DFT results

| crystal | space group | method | result |
|---|---|---|---|
| Ce2MnO2S2 | C2/m, monoclinic | DFT (r2SCAN) | cell volume (14 atoms) 257.9 Å³; volume per atom 18.42 Å³ |
| Ta2MnFe5B2 | P4/mbm, tetragonal | DFT (PBE) | cell volume (20 atoms) 218.0 Å³ |
| spinel MnCr2S4 | Fd-3m | vdW-DF2 | cell volume (Z = 8) 1094 Å³ |
| CsCl-type CoGa | - | MACE-MPA-0 (machine-learned potential) | cell volume (2 atoms) 23.93 Å³ |
| CuPO3 | Pma2 | DFT (r2SCAN) | cell volume (10 atoms) 153.9 Å³ |
| Ta3Mo2Os | P-3m1, trigonal | DFT (r2SCAN) | cell volume (Z = 1) 98.16 Å³; volume per atom 16.36 Å³ |
| CaNbAsO6 | P312, trigonal | DFT (PBE) | cell volume 116.3 Å³; number of formula units Z 1 |
| C9H3F2NO2S | C2/c, monoclinic | r²SCAN+D4 | cell volume 1673 Å³; number of atoms in the cell 144 |
| TiRhIrZn | F-43m | DFT (r2SCAN) | cell volume 223.0 Å³; number of formula units Z 4 |
| TiSHCl | R3m | rVV10 | cell volume (hexagonal axes) 180.3 Å³; number of formula units Z 3; volume per atom 15.03 Å³ |
| ordered Sc0.5In0.5N | P4/mmm, tetragonal | DFT (PBEsol) | cell volume 48.24 Å³; number of atoms in the cell 4; volume per atom 12.06 Å³ |
| Sc3Ir2Ag3 | P-62m, hexagonal | vdW-DF-cx | cell volume 143.5 Å³; number of formula units Z 1; volume per atom 17.94 Å³ |
| Ga3(SeO4)2F5 | C2/c | hybrid DFT (HSE06) | cell volume 936.7 Å³; number of atoms in the cell 72 |
| Sr2PdGa3 | P-6m2, hexagonal | DFT (r2SCAN) | cell volume (Z = 1) 151.5 Å³ |
| Mn2TiSn | P4/mmm, tetragonal | DFT (r2SCAN) | cell volume (Z = 1) 66.20 Å³ |
| HfTi2Al4 | I4/mmm, tetragonal | DFT (PBEsol) | cell volume 234.1 Å³; number of formula units Z 2 |
| 2H ε-GaSe | - | PBE+D3(BJ) | cell volume 195.6 Å³; number of atoms in the cell 8; volume per atom 24.45 Å³ |
| AgAlS2 | R3m, rhombohedral | hybrid DFT (HSE06) | cell volume (hexagonal axes, 12 atoms) 221.4 Å³ |
| NaBH3 | C2/c, monoclinic | DFT (r2SCAN) | cell volume (Z = 8) 378.4 Å³ |
| ZnHgSTe | R3m, rhombohedral | DFT (PBE) | cell volume (hexagonal axes) 337.7 Å³; number of formula units Z 3 |
| Fe2Ru3Co4Ni | Pm, monoclinic | MACE-MPA-0 (machine-learned potential) | cell volume 120.9 Å³; number of formula units Z 1 |
| GaAl2BSb4 | Imm2 | DFT (r2SCAN) | cell volume 423.2 Å³; number of formula units Z 2; volume per atom 26.45 Å³ |
| Mg3IrAu2 | P4/mmm, tetragonal | MACE-MPA-0 (machine-learned potential) | cell volume 101.1 Å³; number of formula units Z 1 |
| Ca2Pb | Pnma | DFT (PBE) | cell volume (Z = 4) 397.3 Å³; volume per atom 33.11 Å³ |